Computed values

amorphous B70Si22Na8 oxide
functional: r²SCAN with HSE06's shift
remark: a learned potential made the glass
computed Tauc optical gap: 7.647 eV
n at 633 nm: 1.492